Calculated properties

Q: What does Boltzmann equation in r2SCAN+rVV10 give for monoclinic Cu2SiS3 [Cc, #9]?
A: The Wigner coherence term as a fraction of the total lattice thermal conductivity at 300 K (r2SCAN, Boltzmann transport) is 2.94 %, the κ_ph anisotropy ratio (max/min, 300 K, r2SCAN-BTE) is 1.18, the r2SCAN BTE phonon thermal conductivity κ_ph in the direction of poorest heat conduction at 300 K is 4.62 W m-1 K-1, the mean fractional phonon linewidth at T = 300 K from r²SCAN Boltzmann transport calculations is 3.30 % and the lattice thermal conductivity (κ_xx + κ_yy + κ_zz)/3 at 300 K (r2SCAN, BTE) is 4.97 W m-1 K-1.
Experimentally, Cu2SiS3 (Cc) has a thermal conductivity of 1.2 W/(m K) (low-temperature allotrope, polycrystal, 298 K).

Q: What does Boltzmann equation in r2SCAN give for La3NS3 [Pnma, #62]?
A: The Wigner coherence term as a fraction of the total lattice thermal conductivity at 300 K (r2SCAN, Boltzmann transport) is 8.49 %, the κ_ph anisotropy ratio (max/min, 300 K, r2SCAN-BTE) is 2.77, the minimum over directions of the r2SCAN lattice thermal conductivity (LTC) at 300 K is 1.30 W m-1 K-1, the mean fractional phonon linewidth at T = 300 K from r²SCAN Boltzmann transport calculations is 1.93 % and the lattice thermal conductivity (κ_xx + κ_yy + κ_zz)/3 at 300 K (r2SCAN, BTE) is 2.10 W m-1 K-1.

Task: estimate the Boltzmann equation in r2SCAN result for alpha-La2WO6.
Answer: Wigner coherence term as a fraction of the total lattice thermal conductivity at 300 K (r2SCAN, Boltzmann transport) 34.56 % and mean fractional phonon linewidth at T = 300 K from r²SCAN Boltzmann transport calculations 3.73 %

Q: What does Boltzmann equation in r2SCAN give for SrP2 [P2_1/c, #14]?
A: The Wigner coherence term as a fraction of the total lattice thermal conductivity at 300 K (r2SCAN, Boltzmann transport) is 11.09 %, the κ_ph anisotropy ratio (max/min, 300 K, r2SCAN-BTE) is 1.29, the r2SCAN BTE phonon thermal conductivity κ_ph in the direction of poorest heat conduction at 300 K is 1.26 W m-1 K-1, the mean fractional phonon linewidth at T = 300 K from r²SCAN Boltzmann transport calculations is 2.83 % and the lattice thermal conductivity (κ_xx + κ_yy + κ_zz)/3 at 300 K (r2SCAN, BTE) is 1.43 W m-1 K-1.